Computed values

r²SCAN gives monoclinic Fe6Ge5 in #12 (calculated at 300 K) an ω at 50% κ_ph accumulation of 59 cm^-1 and an ω at 90% κ_ph accumulation of 173 cm^-1.

rev-vdW-DF2 predicts that monoclinic MoNbTaSi6 in #3 (remark: doubtful: it includes the strain energy of another functional's geometry) has a formation energy of -0.44 eV/atom.

SCAN predicts that orthorhombic Sb2SO6 in #68 has a strong-absorption onset (α = 10 μm⁻¹) of 3.354 eV, a reflectance R at λ = 589 nm of 18.11 %, an index of refraction n for 589 nm light of 2.482, a 589 nm extinction coefficient of 0.002, an index of refraction n for 193 nm light of 2.200 and a 193 nm extinction coefficient of 1.495.

r2SCAN+rVV10 gives monoclinic YLaRb2S4 in #10 an energy above the convex hull of 11 meV/atom, a cohesive energy of the solid of 4.99 eV/atom and a density of 3.81 g cm⁻³.

HSE06 gives orthorhombic BeHCl in #36 a calculated smallest direct band-gap energy E_g,dir of 7.04 eV and a calculated fundamental gap including spin–orbit effects of 6.81 eV.

r²SCAN predicts that orthorhombic Ga2Zr in #65 has a bulk resistivity times mean free path along the axis where the product is largest of 27.1 ×10⁻¹⁶ Ω m².

r2SCAN+rVV10 predicts that the interface between Ba(110) and Ga-terminated Ti2GaC(0001) (211 MAX structure) has a reversible work per unit area to separate the interface into two free surfaces of 1.85 J m-2, a work of adhesion (limited to the metal's work of cohesion) of 0.798 J m-2, a contact angle θ of 0 ° and a vertical distance across the interface of 2.26 Å.

r2SCAN+rVV10 predicts that triclinic InRbI3 in #2 has a m* of holes at 25° from the normal to (100) of 0.70 m_e, a hole effective mass along a direction 6° from [1−1−1] of 3.8 m_e and a hole effective mass along a direction 17° from [01−1] of 10 m_e.